Simulation summary

Crystal, Space group, Functional, Result
GaCuRhZr, #216, r2SCAN, shortest Rh–Ga bond length 2.71 angstrom; shortest Zr–Cu bond length 2.71 angstrom; shortest Zr–Rh bond length 2.71 angstrom
L21 GaVFe2, -, r2SCAN, shortest Fe–Ga bond length 2.51 angstrom; shortest Fe–V bond length 2.51 angstrom
ThBaNa2Te4, #10, r2SCAN+rVV10, shortest Th–Te bond length 3.11 angstrom; shortest Na–Te bond length 3.18 angstrom; shortest Ba–Te bond length 3.40 angstrom
Sn4In3CaBa2, #115, r2SCAN, shortest In–Sn bond length 2.92 angstrom; shortest Ca–Sn bond length 3.14 angstrom; shortest Ba–In bond length 3.81 angstrom